With r2SCAN meta-GGA, we obtain for Ba2NF in R-3m a S_vib(50 K) of 24.0 J/(mol K), a S_vib(100 K) of 64.0 J/(mol K), a S_vib(200 K) of 120.8 J/(mol K), a S_vib(298 K) of 157.6 J/(mol K), a S_vib(600 K) of 225.6 J/(mol K) and a S_vib(1000 K) of 276.0 J/(mol K). With PBEsol+DMFT, we obtain for Co2NiFeZr8 in P422 a Sommerfeld constant of 42.56 mJ/(mol K²). Calculations on In7PdBa2 in P-4m2 with r2SCAN meta-GGA yield an energy above the ground-state hull of 50 meV/atom, a crystal binding energy relative to isolated atoms of 3.02 eV atom⁻¹, an electronic density of states at the Fermi level N(EF) of 0.45 per eV per atom, a γ_bare of 10.5 mJ/(mol K²) and a density of 6.85 g/cm3. With PBEsol+DMFT, we obtain for MoSbBi in I4/mmm (+0.5% biaxial strain in the (001) plane) a Sommerfeld constant of 3.696 mJ/(mol K²). Calculations on AgFeSnSe4 in Imma with PBEsol+DMFT yield a Sommerfeld constant of 31.493 mJ/(mol K²). Calculations on CdBeSSe in Pmm2 with GGA-PBEsol yield a lowest zone-center optical phonon frequency (negative if imaginary) of 83.48 1/cm, a mean high-frequency relative permittivity of 6.517, a coefficient of linear expansion at 300 K averaged over the three principal axes of 6.578 10⁻⁶/K, an overall Grueneisen parameter (T = 300 K) of 0.772, a Cp(300 K) of 87.52 J/(mol K) and an entropy at 298.15 K of 117.08 J/(mol K). With r2SCAN meta-GGA, we obtain for ScPd8Ga2 in C2/m an energy above the ground-state hull of 63 meV/atom, a crystal binding energy relative to isolated atoms of 4.48 eV atom⁻¹, an electronic density of states at the Fermi level N(EF) of 0.39 per eV per atom, a γ_bare of 10.0 mJ/(mol K²) and a density of 10.32 g/cm3. Calculations on Sr3Mg2Pd4 in C2/m with r2SCAN meta-GGA yield an energy above the ground-state hull of 25 meV/atom, a crystal binding energy relative to isolated atoms of 3.39 eV atom⁻¹, an electronic density of states at the Fermi level N(EF) of 0.46 per eV per atom, a γ_bare of 9.81 mJ/(mol K²) and a density of 5.52 g/cm3. With r2SCAN meta-GGA, we obtain for zinc-blende GeC in F-43m a coefficient of linear expansion at 300 K averaged over the three principal axes of 3.443 10⁻⁶/K, an overall Grueneisen parameter (T = 300 K) of 0.859, a Cp(300 K) of 32.68 J/(mol K) and an entropy at 298.15 K of 28.04 J/(mol K). With PBEsol+DMFT, we obtain for In2Cu2Au2NiCo in P-4m2 (1 + 1 superlattice) (remark: not the ground state) a Sommerfeld constant of 19.944 mJ/(mol K²). With r2SCAN meta-GGA, we obtain for Zr9TiIn2 in P4/mmm an energy above the ground-state hull of 31 meV/atom, a crystal binding energy relative to isolated atoms of 5.23 eV atom⁻¹, an electronic density of states at the Fermi level N(EF) of 0.89 per eV per atom, a γ_bare of 25.2 mJ/(mol K²) and a density of 6.84 g/cm3. Calculations on Ga4Cr2Sc in I4/mmm with r2SCAN meta-GGA yield an energy above the ground-state hull of 29 meV/atom, a crystal binding energy relative to isolated atoms of 3.50 eV atom⁻¹, an electronic density of states at the Fermi level N(EF) of 0.32 per eV per atom, a γ_bare of 5.32 mJ/(mol K²) and a density of 6.42 g/cm3. With r2SCAN meta-GGA, we obtain for HfTi2Ni4As4 in Pm an energy above the ground-state hull of 11 meV/atom, a crystal binding energy relative to isolated atoms of 4.93 eV atom⁻¹, an electronic density of states at the Fermi level N(EF) of 0.18 per eV per atom, a γ_bare of 4.6 mJ/(mol K²), a density of 8.20 g/cm3 and a SOC-corrected formation energy of -0.765 eV atom⁻¹. Calculations on Cu2Ni2Co in P-3m1 with PBEsol+DMFT yield a Sommerfeld constant of 48.800 mJ/(mol K²). Calculations on Sn5InSr2 in Immm with r2SCAN meta-GGA yield an energy above the ground-state hull of 123 meV/atom, a crystal binding energy relative to isolated atoms of 3.13 eV atom⁻¹, an electronic density of states at the Fermi level N(EF) of 0.44 per eV per atom, a γ_bare of 8.24 mJ/(mol K²), a density of 6.42 g/cm3 and a SOC-corrected formation energy of -0.341 eV atom⁻¹. With r2SCAN, quasi-harmonic to first order, at constant pressure, with the electrons' part, if any, we obtain for TiLi3KO4 in P-1 a constant-pressure heat capacity Cp at 300 K computed with the r2SCAN functional of 174.6 J/(mol K). Calculations on Ca6PtO8 in Fm-3m with r2SCAN meta-GGA yield a Cv (T = 50 K) of 30 J/(mol K), a Cv (T = 100 K) of 112 J/(mol K), a Cv (T = 200 K) of 244 J/(mol K), a Cv (T = 298 K) of 304 J/(mol K), a Cv (T = 600 K) of 354 J/(mol K) and a Cv (T = 1000 K) of 368 J/(mol K). With PBEsol+DMFT, we obtain for YNiO3 in R-3c (on the lattice of LaNiO3) a Sommerfeld constant of 14.675 mJ/(mol K²). With PBEsol+DMFT, we obtain for VReB2 in Amm2 a Sommerfeld constant of 5.524 mJ/(mol K²). With PBEsol+DMFT, we obtain for LaPd2Ga in P63/mmc a Sommerfeld constant of 4.592 mJ/(mol K²). Calculations on CaCs2F4 in I4/mmm with r2SCAN meta-GGA yield a S_vib(50 K) of 41.3 J/(mol K), a S_vib(100 K) of 104.3 J/(mol K), a S_vib(200 K) of 196.7 J/(mol K), a S_vib(298 K) of 259.0 J/(mol K), a S_vib(600 K) of 376.6 J/(mol K) and a S_vib(1000 K) of 464.8 J/(mol K). Calculations on IrNd2LiO6 in P21/c with r2SCAN meta-GGA yield a S_vib(50 K) of 17 J/(mol K), a S_vib(100 K) of 56 J/(mol K), a S_vib(200 K) of 139 J/(mol K), a S_vib(298 K) of 211 J/(mol K), a S_vib(600 K) of 363 J/(mol K) and a S_vib(1000 K) of 486 J/(mol K). Calculations on Rh2Cr(010) in Cmcm (13.7 Å film) with PBEsol+DMFT yield a Sommerfeld constant of 22.599 mJ/(mol K²). With r2SCAN meta-GGA, we obtain for SrMg2Ag2Sn2 in R-3m an energy above the ground-state hull of 8 meV/atom, a crystal binding energy relative to isolated atoms of 2.88 eV atom⁻¹, an electronic density of states at the Fermi level N(EF) of 0.23 per eV per atom, a γ_bare of 3.85 mJ/(mol K²), a density of 5.75 g/cm3 and a SOC-corrected formation energy of -0.387 eV atom⁻¹. Calculations on In2Co2Pd3 in C2/m (-1.5% biaxial strain in the (100) plane) with PBEsol+DMFT yield a Sommerfeld constant of 82.74 mJ/(mol K²). With r2SCAN+rVV10, we obtain for WSn3O6 in C2/c a S_vib(50 K) of 35 J/(mol K), a S_vib(100 K) of 90 J/(mol K), a S_vib(200 K) of 185 J/(mol K), a S_vib(298 K) of 259 J/(mol K), a S_vib(600 K) of 413 J/(mol K) and a S_vib(1000 K) of 535 J/(mol K). Calculations on Nb4O5 in P42/nmc with PBEsol+DMFT yield a Sommerfeld constant of 4.743 mJ/(mol K²). Calculations on FeNiPd14 in Amm2 with r2SCAN meta-GGA yield an energy above the ground-state hull of 34 meV/atom, a crystal binding energy relative to isolated atoms of 4.20 eV atom⁻¹, an electronic density of states at the Fermi level N(EF) of 0.97 per eV per atom, a γ_bare of 36.6 mJ/(mol K²) and a density of 11.37 g/cm3. With PBEsol+DMFT, we obtain for NbNi in P21/m (on the lattice of NiHf) a Sommerfeld constant of 6.326 mJ/(mol K²). With r2SCAN meta-GGA, we obtain for AuFeSc4 in C2/c an energy above the ground-state hull of 101 meV/atom, a crystal binding energy relative to isolated atoms of 4.33 eV atom⁻¹, an electronic density of states at the Fermi level N(EF) of 0.80 per eV per atom, a γ_bare of 11.34 mJ/(mol K²), a density of 5.82 g/cm3 and a SOC-corrected formation energy of -0.314 eV atom⁻¹. With PET-OMAD-S (machine-learned potential), we obtain for CrB in Cmcm a lowest zone-center optical phonon frequency (negative if imaginary) of 285.6 1/cm, a coefficient of linear expansion at 300 K averaged over the three principal axes of 6.159 10⁻⁶/K, an overall Grueneisen parameter (T = 300 K) of 1.478, a Cp(300 K) of 34.04 J/(mol K) and an entropy at 298.15 K of 26.44 J/(mol K). In experiments on CrB (Cmcm), the linear thermal expansion coefficient is 12.15 10⁻⁶/K (298 K), the heat capacity is 8.561 cal/(mol K) (298 K) and the standard entropy is 24.1 J/(mol K) (298 K). With PBEsol+DMFT, we obtain for NiGdP2 in P4/nmm a Sommerfeld constant of 9.552 mJ/(mol K²).